With r2SCAN meta-GGA, we obtain for Sr₂RbAsI₂ (P3̄m1, trigonal) a net magnetic moment of 0.00 μB/formula unit.
Calculations on RbPb2PuCl8 (P-1) with r²SCAN+U yield a magnetic moment per formula unit of 5.00 μB.
Calculations on wolframite-type indium niobate with r²SCANh yield a net magnetic moment of 0.00 μB/formula unit.
Calculations on Be₇PtIr₄ (P4/mmm, tetragonal) with GGA-PBE yield a magnetic moment of 0.00 μB per formula unit.
With r2SCAN meta-GGA, we obtain for KMnF3 (Imma) a net magnetic moment of 0.00 μB per formula unit.
With PBE+D3, we obtain for SnMn₃ (P6₃/mmc, hexagonal) (remark: in its own antiferromagnetic order) a net magnetic moment of 0.00 μB/formula unit.
With r²SCAN+D3, we obtain for kamiokite (Mo₃Fe₂O₈) (remark: D3 may have made this false; in its own antiferromagnetic order) a net magnetic moment of 0.00 μB per formula unit.
Calculations on Pt₂Co₂V (P4/m, tetragonal) with r2SCAN meta-GGA yield a net moment per formula unit of 3.23 μB.
Calculations on Ti₂Cs₃Cl₉ (P6₃/mmc, hexagonal) with r²SCAN+U+rVV10 yield a magnetic moment of 0.00 μB per formula unit.
With r2SCAN meta-GGA, we obtain for Zn2GaSbN4 (Pc) a total magnetic moment of 0.00 μB per formula unit.
With r²SCANh, we obtain for fergusonite LuNbO4 (C2/c) a total magnetic moment per formula unit of 0.00 μB.
Calculations on GeSi₃ (C2/m, monoclinic) with r2SCAN meta-GGA yield a total magnetic moment of 0.00 μB per formula unit.
Calculations on SnAg₂Ca₃ (Cmcm, orthorhombic) with r2SCAN meta-GGA yield a total magnetic moment of 0.00 μB per formula unit.
With r²SCAN+rVV10, we obtain for VBrCl (Pc, monoclinic) a magnetic moment of 0.00 μB/formula unit.
With r2SCAN meta-GGA, we obtain for Co7Rh (I4/mmm) (remark: another spin order may be lower) a total spin moment of 14.42 μB/formula unit.
Calculations on InVO3 (R32) with HSEsol (remark: another spin order may be lower) yield a net magnetic moment of 2.0 μB per formula unit.
With PBEsol+SOC, we obtain for Co₅Ca (P6/mmm, hexagonal) a total spin moment per formula unit of 7.94 μB.
With rev-vdW-DF2, we obtain for Ga₅NiFe₄ (P4/mmm, tetragonal) (remark: another spin order may be lower) a net moment per formula unit of 1.93 μB.
With r2SCAN meta-GGA, we obtain for YbOs2 (P63/mmc) a net magnetic moment of 0.00 μB per formula unit.
With r2SCAN meta-GGA, we obtain for RuNiSr₂O₆ (Fm3̄m, cubic) a net magnetic moment of 4.0 μB/formula unit.
With r²SCAN+rVV10, we obtain for perovskite mercury titanate (R3̄c, rhombohedral) a M_tot per f.u. of 0.00 μ_B.
Calculations on OsWSi (F4̄3m, cubic) with r2SCAN meta-GGA yield a net magnetic moment of 0.00 μB per formula unit.
With r2SCAN meta-GGA, we obtain for W₃SiP₂ (P6̄2m, hexagonal) a M_tot per f.u. of 0.00 μ_B.
With GGA-PBEsol, we obtain for CoPt2Ni3 (Cm) (remark: another spin order may be lower) a net moment per formula unit of 4.52 μB.
With r2SCAN meta-GGA, we obtain for Ni₂PdFeN (P4/mmm, tetragonal) a total spin moment per formula unit of 4.29 μB.
Calculations on Ti2CuSb3 (P-4m2) with r²SCAN+rVV10 (remark: the magnetic order is undecided) yield a net magnetic moment of 0.5 μB/formula unit.
Calculations on GaMnNi₂ (I4/mmm, tetragonal) with r2SCAN meta-GGA yield a total magnetic moment of 4.40 μB per formula unit.
Calculations on Al2Am6SiS14 (P3) with r2SCAN meta-GGA yield a net magnetic moment of 36.00 μB per formula unit.
With r²SCAN+rVV10, we obtain for InSc₃S₆ (I4₁/amd, tetragonal) a net moment per formula unit of 0.00 μB.
With r²SCAN+rVV10, we obtain for RbKZnPb (P21/m) a total magnetic moment of 0.00 μB/formula unit.
Calculations on Ni₂CoFe (Pmmm, orthorhombic) with r2SCAN meta-GGA (remark: another spin order may be lower) yield a magnetic moment per formula unit of 6.06 μB.
Calculations on Co₉Fe₂InN₃ (P3̄m1, trigonal) with r2SCAN meta-GGA (remark: another spin order may be lower) yield a total spin moment per formula unit of 19.54 μB.